Simulation summary

IrCo<sub>2</sub>Ga in F-43m, #216, (110) surface plane, 4.1 Å film | DFT-HSE06 | density of states within about 0.2 eV of the Fermi energy 0.362 states/eV per atom | maximum atom-resolved spin moment 2.414 Bohr magnetons
Co<sub>4</sub>CuIn in F-43m, #216 | DFT (LDA) | density of states within about 0.2 eV of the Fermi energy 1.669 states/eV per atom | spin polarization around the Fermi energy -56.69 % | maximum atom-resolved spin moment 1.053 Bohr magnetons